DFT results

compound  space group  functional  result
WTaMoRu5  Cm  HISS  volume of the unit cell 229.2 Å³; number of atoms in the cell 16; volume per atom 14.32 Å³
Dy3Se2Sn  Immm  r2SCAN+rVV10  volume of the conventional unit cell (12 atoms) 305.8 Å³; volume per atom 25.48 Å³
Co5U  R-3m  r2SCAN meta-GGA  unit cell volume (hexagonal axes, Z = 9) 709.0 Å³; volume per atom 13.13 Å³
dinickel boride  I4/mcm  HSE06 hybrid DFT  unit cell volume (12 atoms) 102.1 Å³